Calculated properties

Ru2 Sc3 Si4 (C2/m, #12) was studied in DFT (r2SCAN), where its elastic constant (C44) equals 69.5 GPa, its elastic constant (C55) equals 77.8 GPa, its elastic constant (C66) equals 96.2 GPa, its elastic constant (C15) equals -3.6 GPa, its elastic constant (C25) equals -13.1 GPa and its elastic constant (C35) equals -40.1 GPa. Ba2PdPtBi4 (Amm2) was studied in r²SCAN+rVV10, where its elastic constant (C44) equals 22.7 GPa, its elastic constant (C55) equals 17.2 GPa and its elastic constant (C66) equals 20.1 GPa. Within DFT (r2SCAN), Cu1 Ge6 Yb2 (C2/m, #12) is found to have an elastic constant (C44) of 53.3 GPa, an elastic constant (C55) of 58.7 GPa, an elastic constant (C66) of 70.9 GPa, an elastic constant (C15) of -0.1 GPa, an elastic constant (C25) of -0.4 GPa and an elastic constant (C35) of 2.1 GPa. Within r²SCAN+rVV10, C12H6F2N2O4Zn (Fdd2, #43) is found to have an elastic constant (C11) of 52.2 GPa, an elastic constant (C12) of 10.7 GPa, an elastic constant (C13) of 26.8 GPa, an elastic constant (C22) of 25.4 GPa, an elastic constant (C23) of 9.9 GPa and an elastic constant (C33) of 23.0 GPa. Within r²SCAN+U+rVV10, jokokuite (MnSO4·5H2O) is found to have an elastic constant (C24) of 1.3 GPa, an elastic constant (C25) of -3.7 GPa, an elastic constant (C26) of -3.3 GPa, an elastic constant (C34) of -1.4 GPa, an elastic constant (C35) of -3.3 GPa and an elastic constant (C36) of -2.0 GPa. Within DFT (r2SCAN), Rh2SnSi (Pmmn) is found to have an elastic constant (C44) of 71.0 GPa, an elastic constant (C55) of 67.1 GPa and an elastic constant (C66) of 99.6 GPa. Au2 Mg1 Pt5 (I4/mmm, #139) was studied in DFT (r2SCAN), where its elastic constant (C11) equals 261 GPa, its elastic constant (C12) equals 181 GPa, its elastic constant (C13) equals 173 GPa, its elastic constant (C33) equals 253 GPa, its elastic constant (C44) equals 68.6 GPa and its elastic constant (C66) equals 64.4 GPa. kappa-Al2O3 was studied in DFT (r2SCAN), where its elastic constant (C44) equals 113 GPa, its elastic constant (C55) equals 90.7 GPa and its elastic constant (C66) equals 141 GPa. Within r²SCAN+U, Ca2 Mn1 O6 Zr1 (P2_1/c, #14) is found to have an elastic constant (C44) of 106 GPa, an elastic constant (C55) of 89.7 GPa, an elastic constant (C66) of 117 GPa, an elastic constant (C15) of 0.2 GPa, an elastic constant (C25) of 3.7 GPa and an elastic constant (C35) of -3.0 GPa. C1 Co2 Ga1 Y1 (Cmcm, #63) was studied in DFT (r2SCAN), where its elastic constant (C11) equals 222 GPa, its elastic constant (C12) equals 83.1 GPa, its elastic constant (C13) equals 119 GPa, its elastic constant (C22) equals 244 GPa, its elastic constant (C23) equals 71.4 GPa and its elastic constant (C33) equals 253 GPa. Within r²SCAN+U, Fe3 Mn1 O24 P6 Sb2 (P1, #1) is found to have an elastic constant (C45) of -3.7 GPa, an elastic constant (C46) of 3.4 GPa and an elastic constant (C56) of 3.8 GPa. Within DFT (r2SCAN), scheelite-type LiScF4 is found to have an elastic constant (C16) of 13.2 GPa. Within DFT (r2SCAN), Ag1 Rh2 Y3 (P4/mmm, #123) is found to have an elastic constant (C11) of 136 GPa, an elastic constant (C12) of 84.1 GPa, an elastic constant (C13) of 69.6 GPa, an elastic constant (C33) of 137 GPa, an elastic constant (C44) of 33.4 GPa and an elastic constant (C66) of 29.7 GPa. Within r²SCAN+U, Na3TbMo2O6 (C2/m) is found to have an elastic constant (C44) of 47.8 GPa, an elastic constant (C55) of 49.4 GPa, an elastic constant (C66) of 68.9 GPa, an elastic constant (C15) of -7.4 GPa, an elastic constant (C25) of 3.8 GPa and an elastic constant (C35) of -1.4 GPa. Within DFT (r2SCAN), BaWTeO5F2 (P21/c) is found to have an elastic constant (C46) of -2.2 GPa. Within r²SCAN+rVV10, Bi1 In1 (I4/m, #87) is found to have an elastic constant (C16) of -0.6 GPa.